At the r2SCAN level, MgSrSi<sub>2</sub> in Pnma shows a volume of 22.8 Å³/atom.
At the r²SCAN+U level, VSnMg<sub>30</sub>O<sub>32</sub> in P4/mmm shows a calculated band gap of 2.39 eV.